formula, space group, method, remark, net moment [μB per formula unit]
Mn3FePt2Ni6, #25, r2SCAN, another spin order may be lower, 19.29
Na2VF4, #65, r2SCAN, -, 0.00
SrCa3N, R3m, r2SCAN, -, 0.00
L10 TaIr, -, r2SCAN, -, 0.00
HgBe2Te3, #119, r2SCAN, -, 0.00
stannite Cu2ZnGeSe4, I-42m, r2SCAN+rVV10, -, 0.00
Sc2RuB6, #10, PBE, -, 0.00
Hf(AsO4)Cl, C2/m, r2SCAN, -, 0.00
Ti2Si, #140, r2SCAN, -, 0.00
Fe4Pt5, #139, v2-sregTM, -, 13.85
Ag6SbF12, R-3, r2SCAN, the magnetic order is undecided, 1.00
MgO2, Pa-3, HSEsol, -, 0.00